DFT results

crystal  space group  functional  result
IrNiCu2  Pmm2, No. 25  BLYP  unit cell volume 52.35 Å³; number of atoms in the cell 4
Th3P4-type La3Se4  -  PBE+D3  unit cell volume (Z = 4) 723.5 Å³
NaLaTiO4  P4/nmm, No. 129  DFT (r2SCAN)  volume of the conventional unit cell 185.1 Å³; number of atoms in the cell 14
SrBi2SnO6  R32, No. 155  SevenNet-l3i5+D3(BJ) (machine-learned potential)  volume of the unit cell (hexagonal axes, 30 atoms) 496.8 Å³
HfTi2SiO8  Pmmm, No. 47  LAK  conventional cell volume 126.7 Å³; number of formula units Z 1; volume per atom 10.56 Å³
Ag3Bi2PS6  P-3m1, No. 164  DFT-PBE  unit-cell volume (Z = 1) 251.1 Å³; volume per atom 20.92 Å³
Pb2SSe  Amm2, No. 38  DFT (LDA)  cell volume V 202.5 Å³; number of formula units Z 2
YLuO3  R-3, No. 148  DFT (r2SCAN)  cell volume V (hexagonal axes) 422.0 Å³; number of atoms in the cell 30
Mg8Pd2Cu  C2/m, No. 12  DFT (r2SCAN)  cell volume V (22 atoms) 410.3 Å³
InNb6S8  P-3, No. 147  DFT (r2SCAN)  conventional cell volume 275.1 Å³; number of formula units Z 1
V16PSe15  Cm, No. 8  DFT (r2SCAN)  volume of the conventional unit cell (Z = 2) 1163 Å³
TiNb2S6  P63/mcm  r2SCAN+rVV10  volume of the conventional unit cell 350.1 Å³; number of formula units Z 2
CaGa  Cmcm, No. 63  optB86b-vdW  conventional cell volume 201.4 Å³; number of formula units Z 4; volume per atom 25.18 Å³
Hg2Zn2(SO4)3  C2/c, No. 15  DFT (r2SCAN)  unit-cell volume (76 atoms) 1029 Å³
MnCo3  Immm  DFT (r2SCAN)  unit cell volume 184.6 Å³; number of atoms in the cell 16; volume per atom 11.54 Å³
KMnBr3  Pnma, No. 62  r2SCAN+U+rVV10  unit cell volume (20 atoms) 560.8 Å³